[r2SCAN meta-GGA] Li7O6Os [P1, No. 1]: energy above hull = 2 meV/atom, cohesive energy = 4.47 eV/atom, density = 4.54 g/cm³, formation energy with spin-orbit coupling = -1.881 eV/atom
[r²SCAN+rVV10] CsIn2Br3 [Pmc21]: energy above hull = 46 meV/atom, cohesive energy = 2.90 eV/atom, density = 4.61 g/cm³
[r²SCAN+U] AlO6Sc2V [R3, No. 146]: energy above hull = 51 meV/atom, density = 4.24 g/cm³
[r2SCAN meta-GGA] C2Cl3Cs2NO5Ru [P-1, No. 2]: energy above hull = 107 meV/atom, cohesive energy = 4.61 eV/atom, density = 3.28 g/cm³
[r2SCAN meta-GGA] F8Na2SnTi [Cmmm, No. 65]: energy above hull = 91 meV/atom, cohesive energy = 4.54 eV/atom, density = 3.41 g/cm³, formation energy with spin-orbit coupling = -3.107 eV/atom
[r2SCAN meta-GGA] NaCa2InF8 [Pmmm]: energy above hull = 30 meV/atom, cohesive energy = 4.77 eV/atom, density = 3.94 g/cm³
[r²SCAN+rVV10] CsGd2CuTeS3 [Cmcm]: energy above hull = 0.0 meV/atom, cohesive energy = 4.94 eV/atom, density = 5.72 g/cm³, formation energy with spin-orbit coupling = -1.787 eV/atom
[r2SCAN meta-GGA] BLiSi2 [P4_2/nmc, No. 137]: energy above hull = 5 meV/atom, cohesive energy = 4.43 eV/atom, density = 2.39 g/cm³
[r²SCAN+rVV10] C24H20Mn3N10O10 [P-1]: energy above hull = 233 meV/atom, cohesive energy = 5.12 eV/atom, density = 1.89 g/cm³
[r²SCAN+rVV10] Br6MgRa2 [P2_1/c, No. 14]: energy above hull = 8 meV/atom, cohesive energy = 3.80 eV/atom, density = 5.27 g/cm³, formation energy with spin-orbit coupling = -2.230 eV/atom
[r2SCAN meta-GGA] Ag6ZnF8 [R-3]: energy above hull = 16 meV/atom, cohesive energy = 3.15 eV/atom, density = 6.99 g/cm³
[r²SCAN+rVV10] C4H10AuO2PSe2 [Iba2]: energy above hull = 108 meV/atom, cohesive energy = 4.01 eV/atom, density = 3.38 g/cm³, formation energy with spin-orbit coupling = -0.373 eV/atom
[r²SCAN+rVV10] Br16Ca5Cd3 [Cm, No. 8]: energy above hull = 17 meV/atom, cohesive energy = 3.43 eV/atom, density = 4.00 g/cm³
[r²SCAN+rVV10] Br5CdKSn [C2/c, No. 15]: energy above hull = 77 meV/atom, cohesive energy = 2.78 eV/atom, density = 3.90 g/cm³, formation energy with spin-orbit coupling = -1.137 eV/atom
[r²SCAN+rVV10] LaS4Tl5 [C2/m, No. 12]: energy above hull = 17 meV/atom, cohesive energy = 3.76 eV/atom, density = 7.30 g/cm³, formation energy with spin-orbit coupling = -0.873 eV/atom
[r2SCAN meta-GGA] AcAs2LaO8 [I-4m2, No. 119]: energy above hull = 37 meV/atom, cohesive energy = 5.58 eV/atom, density = 5.73 g/cm³, formation energy with spin-orbit coupling = -2.589 eV/atom
[r2SCAN meta-GGA] Rb4NpO5 [I4]: energy above hull = 7 meV/atom, cohesive energy = 4.43 eV/atom, density = 5.29 g/cm³, formation energy with spin-orbit coupling = -2.301 eV/atom
[r2SCAN meta-GGA] F6SnTl2 [P-3m1, No. 164]: energy above hull = 0.0 meV/atom, cohesive energy = 3.88 eV/atom, density = 7.02 g/cm³, formation energy with spin-orbit coupling = -2.416 eV/atom
[r²SCAN+rVV10] tristrontium diantimonide [P-3m1, No. 164]: energy above hull = 26 meV/atom, cohesive energy = 3.52 eV/atom, density = 4.41 g/cm³, formation energy with spin-orbit coupling = -1.231 eV/atom
[r²SCAN+rVV10] Br4CsOU [C2/m, No. 12]: energy above hull = 0.0 meV/atom, cohesive energy = 4.32 eV/atom, density = 5.26 g/cm³, formation energy with spin-orbit coupling = -2.119 eV/atom
[r2SCAN meta-GGA] CsF4I [I4/mcm, No. 140]: energy above hull = 0.0 meV/atom, cohesive energy = 2.96 eV/atom, density = 3.88 g/cm³, formation energy with spin-orbit coupling = -2.051 eV/atom
[r2SCAN meta-GGA] In6O12Re [R-3, No. 148]: energy above hull = 43 meV/atom, cohesive energy = 4.74 eV/atom, density = 7.57 g/cm³, formation energy with spin-orbit coupling = -1.785 eV/atom
[r²SCAN+rVV10] BS4Tl3 [C2, No. 5]: energy above hull = 66 meV/atom, cohesive energy = 3.59 eV/atom, density = 6.30 g/cm³, formation energy with spin-orbit coupling = -0.339 eV/atom
[r²SCAN+rVV10] MoS4Se2W2 [P3m1, No. 156]: energy above hull = 41 meV/atom, cohesive energy = 5.32 eV/atom, density = 7.10 g/cm³, formation energy with spin-orbit coupling = -0.804 eV/atom